We ran DFT-r2SCAN on the (20-1) surface of Zr2Cr3Mn [#12] (top layer Zr, then Cr) and found that its work function φ is 3.89 eV.

We ran r2SCAN+rVV10 on the (110) surface of anti-Th3P4-type Y4Sb3 (top layer a half-occupied layer of Sb, then Y) and found that its work function φ is 3.63 eV.

We ran DFT-r2SCAN on the (10-10) surface of ScCo6Ge6 [#189] (top layer 2 Ge, then 2 Co) and found that its work function φ is 4.77 eV.

We ran DFT-r2SCAN on the (110) surface of Mn2CuGa [#123] and found that its work function φ is 4.05 eV.

We ran DFT-PBEsol on the (110) surface of CaNiSi2 [#63] (nonmagnetic calculation) and found that its work function φ is 3.13 eV.

When the (100) surface of SrMg2Pd [#63] (top layer SrMg2Pd, then SrMg2Pd) is calculated with DFT-r2SCAN, the work function φ is 3.09 eV.

When the (10-14) surface of Fe5Si [#164] is calculated with DFT-r2SCAN, the work function φ is 4.12 eV.

We ran DFT-r2SCAN on the (001) surface of AuAg4 [#139] (10.3-Å-thick slab) (remark: doubtful) and found that its work function φ is 4.10 eV.

When the (110) surface of Ru2Rh2NiAl5 [#99] (8.4-Å-thick slab) is calculated with DFT-r2SCAN, the work function φ is 4.79 eV.

We ran r2SCAN+rVV10+SOC on the (110) surface of TaPtZn2 [#99] (6.0-Å-thick slab) and found that its work function φ is 4.64 eV.

When the (100) surface of HfNb5C4 [#12] is calculated with DFT-r2SCAN, the work function φ is 4.20 eV.

When the (10-10) surface of BaAlGe [P-6m2] (ending in half a plane of Ba over Al) is calculated with DFT-r2SCAN, the work function φ is 2.35 eV.

We ran HSE12s+SOC on the (110) surface of Ir2InGa [#123] (12.6-Å-thick slab) and found that its work function φ is 4.80 eV.

When the (01-12) surface of Bi8Se3 [R-3m] (ending in Bi over Bi and Se) is calculated with r2SCAN+rVV10, the work function φ is 4.26 eV.

When the (010) surface of Ni2PdIrO8 [#35] is calculated with DFT-r2SCAN, the work function φ is 6.97 eV.

When the (10-10) surface of Ni2ZnSi2 [P-3m1] (no spin) is calculated with DFT-r2SCAN, the work function φ is 4.56 eV.